{"compound": "Al0.077B0.923As", "space_group": "F-43m, No. 216", "system": "configurationally random alloy", "method": "r²SCAN", "alloy formation energy relative to the end members [meV/atom]": 66.0, "regular solution parameter Ω [eV per shared site]": 1.859, "density [g cm⁻³]": 5.04, "deviation from Vegard's law, (V − V_Vegard)/V_Vegard [%]": 0.3}
{"compound": "Hf0.371Zr0.629S2", "space_group": "P-3m1", "system": "random alloy", "method": "r²SCAN+rVV10", "alloy formation energy relative to the end members [meV/atom]": 0.5, "regular solution parameter Ω [eV per shared site]": 0.007, "density [g cm⁻³]": 4.59, "deviation from Vegard's law, (V − V_Vegard)/V_Vegard [%]": 0.0}
{"compound": "In4.5Sc1.5WO12", "space_group": "R-3", "system": "random alloy", "method": "r²SCAN", "alloy formation energy relative to the end members [meV/atom]": 11.9, "regular solution parameter Ω [eV per shared site]": 0.201, "density [g cm⁻³]": 6.94, "deviation from Vegard's law, (V − V_Vegard)/V_Vegard [%]": 0.2}
{"compound": "In0.25Ga0.75N", "space_group": "P63mc", "system": "random alloy", "method": "r²SCAN", "alloy formation energy relative to the end members [meV/atom]": 36.1, "regular solution parameter Ω [eV per shared site]": 0.386, "density [g cm⁻³]": 6.40, "deviation from Vegard's law, (V − V_Vegard)/V_Vegard [%]": -0.1}
{"compound": "PbHf0.5Zr0.5O3", "space_group": "Pbam, No. 55", "system": "configurationally random alloy", "method": "r²SCAN", "alloy formation energy relative to the end members [meV/atom]": 0.3, "regular solution parameter Ω [eV per shared site]": 0.006, "density [g cm⁻³]": 9.10, "deviation from Vegard's law, (V − V_Vegard)/V_Vegard [%]": 0.0}
{"compound": "CaAl0.75Lu1.25O4", "space_group": "Pnma, No. 62", "system": "configurationally random alloy", "method": "r²SCAN", "alloy formation energy relative to the end members [meV/atom]": 69.3, "regular solution parameter Ω [eV per shared site]": 1.034, "density [g cm⁻³]": 6.87, "deviation from Vegard's law, (V − V_Vegard)/V_Vegard [%]": 1.8}
{"compound": "V0.375Hf0.625O2", "space_group": "P21/c, No. 14", "system": "configurationally random alloy", "method": "r²SCAN", "alloy formation energy relative to the end members [meV/atom]": 37.7, "regular solution parameter Ω [eV per shared site]": 0.483, "total spin moment per atom [μB per atom]": 0.12, "density [g cm⁻³]": 8.24, "deviation from Vegard's law, (V − V_Vegard)/V_Vegard [%]": 3.1}
{"compound": "Ag0.508Au0.492", "space_group": "Fm-3m, No. 225", "system": "configurationally random alloy", "method": "r²SCAN", "alloy formation energy relative to the end members [meV/atom]": -58.8, "regular solution parameter Ω [eV per shared site]": -0.235, "density [g cm⁻³]": 14.48, "deviation from Vegard's law, (V − V_Vegard)/V_Vegard [%]": -0.1}
{"compound": "La0.75Ca0.25VO3", "space_group": "Pnma, No. 62", "system": "configurationally random alloy", "method": "r²SCAN+U", "alloy formation energy relative to the end members [meV/atom]": -1.6, "regular solution parameter Ω [eV per shared site]": -0.043, "density [g cm⁻³]": 5.99, "deviation from Vegard's law, (V − V_Vegard)/V_Vegard [%]": 0.2}
{"compound": "Sn0.062Ni0.938O", "space_group": "Fm-3m, No. 225", "system": "configurationally random alloy", "method": "r²SCAN+U", "alloy formation energy relative to the end members [meV/atom]": 54.7, "regular solution parameter Ω [eV per shared site]": 1.867, "density [g cm⁻³]": 6.80, "deviation from Vegard's law, (V − V_Vegard)/V_Vegard [%]": 0.6}
{"compound": "V0.75Mo2.25B2", "space_group": "P4/mbm", "system": "random alloy", "method": "r²SCAN", "alloy formation energy relative to the end members [meV/atom]": -20.2, "regular solution parameter Ω [eV per shared site]": -0.179, "density [g cm⁻³]": 8.33, "deviation from Vegard's law, (V − V_Vegard)/V_Vegard [%]": 0.4}
{"compound": "Ti2.25V0.75O5", "space_group": "P-1, No. 2", "system": "configurationally random alloy", "method": "r²SCAN+U", "alloy formation energy relative to the end members [meV/atom]": -30.9, "regular solution parameter Ω [eV per shared site]": -0.440, "total spin moment per atom [μB per atom]": 0.34, "density [g cm⁻³]": 4.36, "deviation from Vegard's law, (V − V_Vegard)/V_Vegard [%]": 0.1}
{"compound": "BaAgP0.5Sb0.5", "space_group": "P63/mmc", "system": "random alloy", "method": "r²SCAN+rVV10", "alloy formation energy relative to the end members [meV/atom]": 21.2, "regular solution parameter Ω [eV per shared site]": 0.254, "density [g cm⁻³]": 6.25, "deviation from Vegard's law, (V − V_Vegard)/V_Vegard [%]": 0.5}
{"compound": "Mg0.877Sn0.123O", "space_group": "Fm-3m", "system": "random alloy", "method": "r²SCAN", "remark": "The cell didn't keep the structure that is given, since its atoms moved up to 1.1 Å from their sites and it was strained by 7%, so its values are those of a distorted form", "alloy formation energy relative to the end members [meV/atom]": 93.7, "regular solution parameter Ω [eV per shared site]": 1.737, "density [g cm⁻³]": 4.11, "deviation from Vegard's law, (V − V_Vegard)/V_Vegard [%]": 5.4}
{"compound": "HfSe0.125O1.875", "space_group": "P21/c, No. 14", "system": "configurationally random alloy", "method": "r²SCAN", "alloy formation energy relative to the end members [meV/atom]": 114.1, "regular solution parameter Ω [eV per shared site]": 2.921, "density [g cm⁻³]": 10, "deviation from Vegard's law, (V − V_Vegard)/V_Vegard [%]": -0.2}
{"compound": "LuCr0.25V0.75O3", "space_group": "Pnma, No. 62", "system": "configurationally random alloy", "method": "r²SCAN+U", "alloy formation energy relative to the end members [meV/atom]": 1.6, "regular solution parameter Ω [eV per shared site]": 0.044, "total spin moment per atom [μB per atom]": 0.45, "density [g cm⁻³]": 8.37, "deviation from Vegard's law, (V − V_Vegard)/V_Vegard [%]": 0.0}
{"compound": "AgIn0.35Al0.65Te2", "space_group": "I-42d", "system": "random alloy", "method": "r²SCAN+rVV10", "alloy formation energy relative to the end members [meV/atom]": 2.4, "regular solution parameter Ω [eV per shared site]": 0.042, "density [g cm⁻³]": 5.58, "deviation from Vegard's law, (V − V_Vegard)/V_Vegard [%]": 0.0}
{"compound": "Ni0.875Cu0.125O", "space_group": "Fm-3m", "system": "random alloy", "method": "r²SCAN+U", "alloy formation energy relative to the end members [meV/atom]": 9.5, "regular solution parameter Ω [eV per shared site]": 0.175, "total spin moment per atom [μB per atom]": 0.00, "density [g cm⁻³]": 6.80, "deviation from Vegard's law, (V − V_Vegard)/V_Vegard [%]": 0.2}
{"compound": "Co2Mn0.25Ti0.75Sn", "space_group": "Fm-3m, No. 225", "system": "configurationally random alloy", "method": "r²SCAN", "alloy formation energy relative to the end members [meV/atom]": 2.6, "regular solution parameter Ω [eV per shared site]": 0.055, "total spin moment per atom [μB per atom]": 0.69, "density [g cm⁻³]": 8.65, "deviation from Vegard's law, (V − V_Vegard)/V_Vegard [%]": 0.2}
{"compound": "Ca2RuSbO7", "space_group": "Fd-3m, No. 227", "system": "configurationally random alloy", "method": "r²SCAN", "alloy formation energy relative to the end members [meV/atom]": 10.4, "regular solution parameter Ω [eV per shared site]": 0.228, "total spin moment per atom [μB per atom]": 0.00, "density [g cm⁻³]": 5.08, "deviation from Vegard's law, (V − V_Vegard)/V_Vegard [%]": 0.2}
{"compound": "CuAl0.65In0.35Te2", "space_group": "I-42d, No. 122", "system": "configurationally random alloy", "method": "r²SCAN+rVV10", "alloy formation energy relative to the end members [meV/atom]": 3.6, "regular solution parameter Ω [eV per shared site]": 0.063, "density [g cm⁻³]": 5.59, "deviation from Vegard's law, (V − V_Vegard)/V_Vegard [%]": 0.0}